First-principles data

Calculations on orthorhombic Fe3Co [Cmmm] with MEAM (force field) yield a unit cell volume of 92.52 Å³ and a number of formula units Z of 2.
With r²SCAN, we obtain for ScMgZrIr [F-43m] a unit cell volume of 300.8 Å³ and a number of formula units Z of 4.
Calculations on tetragonal Pb5Bi2OSe [P4/mmm] with SG4 yield a unit cell volume of 260.3 Å³ and a number of formula units Z of 1.
Calculations on monoclinic Li4PtH6 [C2/m] with r²SCAN yield a unit cell volume (44 atoms) of 414.0 Å³.